In₃GaO₆ (space group R3) by DFT-r2SCAN → softest optical mode frequency at q = 0 (negative if unstable) 131.6 1/cm
Na₂ScO₆I (space group R-3) by rVV10 → softest optical mode frequency at q = 0 (negative if unstable) 74.09 1/cm
CdTiWO6 (space group P312) by B3LYP → softest optical mode frequency at q = 0 (negative if unstable) -123.8 1/cm
C₅H₁₀N₂O₆ (space group P2₁), under 4 GPa by rVV10 → softest optical mode frequency at q = 0 (negative if unstable) 75.48 1/cm